orthorhombic GaNbO4 (space group Pnc2)
functional: PBEsol
unit-cell volume (12 atoms): 127.4 Å³

monoclinic PdSnSe3 (space group C2/m)
functional: r2SCAN+rVV10
unit-cell volume: 530.5 Å³
number of formula units Z: 4
volume per atom: 26.53 Å³

hexagonal NiAuCu2In2 (space group P-6m2)
functional: PBE
unit-cell volume: 99.62 Å³
number of formula units Z: 1

α-Ti (space group P6_3/mmc)
functional: HSE06
unit-cell volume: 34.37 Å³
number of atoms in the cell: 2

Ta3V3RhNi (space group R3)
functional: PBEsol
unit-cell volume (hexagonal axes): 349.3 Å³
number of formula units Z: 3

monoclinic CsVCl6 (space group C2/m)
functional: HSE06
unit-cell volume (Z = 2): 536.3 Å³
volume per atom: 33.52 Å³

monticellite (CaMgSiO4) (space group Pnma)
functional: HSE06
unit-cell volume: 341.3 Å³
number of formula units Z: 4

trigonal HfSi2C3 (space group P3m1)
functional: PBE
unit-cell volume (6 atoms): 77.30 Å³

Sr2Au3Ge (space group R-3m)
functional: HSE06
unit-cell volume (hexagonal axes): 413.0 Å³
number of atoms in the cell: 18

Tl3Ni2MnCl9 (space group Cmmm)
functional: r2SCAN+U+rVV10
unit-cell volume (Z = 2): 690.6 Å³

orthorhombic La3Pt3P2 (space group Cmcm)
functional: r2SCAN
unit-cell volume (Z = 4): 725.8 Å³
volume per atom: 22.68 Å³

P4Se3S3Br6 (space group R3)
functional: r2SCAN+D4
unit-cell volume (hexagonal axes): 1591 Å³
number of formula units Z: 3